Simulation summary

Compound	Symmetry	Method	Remark	Result
GeBi2Te4	R3m	rev-vdW-DF2	-	unit-cell volume (hexagonal axes) 684.1 Å³; number of atoms in the cell 21
LiCa2Zn	P4/mmm	r2SCAN meta-GGA	-	unit-cell volume (Z = 1) 111.2 Å³
orthorhombic Dy2Se2S	Pnma, #62	r²SCAN+rVV10	-	unit-cell volume 468.6 Å³; number of formula units Z 4
AgCuAl2S4	I-42m	r2SCAN meta-GGA	-	unit-cell volume (16 atoms) 315.2 Å³; volume per atom 19.70 Å³
monoclinic MnSbO4	P2/c, #13	HISS	-	unit-cell volume (12 atoms) 128.2 Å³; volume per atom 10.69 Å³
cubic NaPt3	Pm-3m, #221	DFT (PBE)	-	unit-cell volume 63.36 Å³; number of atoms in the cell 4
ZrHf3C4	Pmmm	AM05	-	unit-cell volume 98.30 Å³; number of atoms in the cell 8
Th2CN	R-3m	r2SCAN meta-GGA	-	unit-cell volume (hexagonal axes) 220.9 Å³; number of formula units Z 3
cubic IrRhZnAl	F-43m, #216	AM05	-	unit-cell volume 211.1 Å³; number of atoms in the cell 16
tetragonal GaCrTeO6	P4_2nm, #102	r²SCAN+U	-	unit-cell volume (18 atoms) 187.4 Å³; volume per atom 10.41 Å³
monoclinic NbW2CN2	C2, #5	PET-OMAD-S (machine-learned potential)	-	unit-cell volume 124.1 Å³; number of atoms in the cell 12
BeMg3Se4	I-42m	r2SCAN meta-GGA	-	unit-cell volume (16 atoms) 380.0 Å³
zinc blende ZnSe	-	PET-OMat-S (machine-learned potential)	-	unit-cell volume 189.1 Å³; number of atoms in the cell 8
orthorhombic Na5LiO3	Cmme, #67	DFT (PBE)	-	unit-cell volume (Z = 4) 486.4 Å³
cubic barium disilicide	P4_132, #213	r2SCAN meta-GGA	-	unit-cell volume 305.6 Å³; number of formula units Z 4
NiTiMoO6	P-31c	r²SCAN+U	-	unit-cell volume 184.1 Å³; number of formula units Z 2
cubic Na3TeF	Pm-3m, #221	r2SCAN meta-GGA	-	unit-cell volume (Z = 1) 101.6 Å³
cubic CrRu3	Pm-3m, #221	DFT (PBEsol)	-	unit-cell volume (Z = 1) 51.71 Å³
triclinic AgAuHg2S2	P-1, #2	MACE-MPA-0 (machine-learned potential)	-	unit-cell volume 158.0 Å³; number of atoms in the cell 6
tetragonal SrFeMnSi2	I-4m2, #119	SevenNet-0 (machine-learned potential)	-	unit-cell volume 178.1 Å³; number of formula units Z 2
trigonal PdNi2	P-3m1, #164	EAM (force field)	-	unit-cell volume 37.45 Å³; number of formula units Z 1
monoclinic CdZn2HgSe3Te	Cc, #9	PET-OMat-S (machine-learned potential)	-	unit-cell volume 907.7 Å³; number of formula units Z 4
monoclinic LiSrMgSiN3	C2/m, #12	r2SCAN meta-GGA	-	unit-cell volume 345.8 Å³; number of formula units Z 4
Y2Co2Ga	P4/mbm	PET-OMat-S (machine-learned potential)	-	unit-cell volume 185.4 Å³; number of formula units Z 2
AlBNP	R3m	DFT-LDA	-	unit-cell volume (hexagonal axes) 135.1 Å³; number of atoms in the cell 12; volume per atom 11.25 Å³
cubic Fe2Ni	Fd-3m, #227	HSE06 hybrid DFT	doubtful	unit-cell volume 299.2 Å³; number of atoms in the cell 24; volume per atom 12.47 Å³
orthorhombic Ba4Mg2CuAuSn4	Imm2, #44	r2SCAN meta-GGA	-	unit-cell volume (Z = 2) 799.7 Å³
MoTa3Nb2C3	P3m1	OFR2	-	unit-cell volume (Z = 1) 122.1 Å³
LaF2Cl	R-3m	CHGNet 0.3.0+D3(BJ) (machine-learned potential)	-	unit-cell volume (hexagonal axes, Z = 6) 447.1 Å³; volume per atom 18.63 Å³
trigonal Li8LuScTi4Te13	P3m1, #156	r2SCAN meta-GGA	-	unit-cell volume (Z = 1) 680.1 Å³
trigonal InGaAlAs3	P3m1, #156	SevenNet-0 (machine-learned potential)	-	unit-cell volume 153.4 Å³; number of formula units Z 1
cubic silver (Ag)	Fm-3m, #225	DFT (PBEsol)	-	unit-cell volume (4 atoms) 66.67 Å³